formula; space group; theory; result
MnScN₂; P2₁/c; DFT-r2SCAN; unit cell volume (Z = 8) 337.3 Å³
GaSiO₃; P3̄1m; BLYP; "unit cell volume 122.5 Å³; number of formula units Z 2"
BaTmFe₂O₅; Pmma; r2SCAN+U; unit cell volume (Z = 2) 230.6 Å³
NaBaP₃O₉; P2₁2₁2₁; r2SCANh; unit cell volume (56 atoms) 785.7 Å³
YMnSi; P4/nmm; r2SCAN+rVV10; unit cell volume (6 atoms) 114.7 Å³
CsYHgSe₃; Cmcm; r2SCAN+rVV10; "unit cell volume 740.9 Å³; number of atoms in the cell 24"
SiGe; P3̄m1; revPBE; "unit cell volume 89.61 Å³; number of formula units Z 2"
La₆MgTe₈; Fm3̄m; r2SCAN+rVV10; "unit cell volume 2120 Å³; number of atoms in the cell 60"
HfZrSi2O8; I-4; DFT-PBE; "unit cell volume 239.4 Å³; number of atoms in the cell 24"
Cd3SeTe2; I-4m2; Stillinger-Weber (force field); "unit cell volume 381.6 Å³; number of formula units Z 2"
Ce2CuRuSi2; P-4m2; DFT-PBEsol; "unit cell volume 110.8 Å³; number of atoms in the cell 6; volume per atom 18.47 Å³"
Y2S3; Pnma; DFT-HSE06; "unit cell volume 429.0 Å³; number of formula units Z 4; volume per atom 21.45 Å³"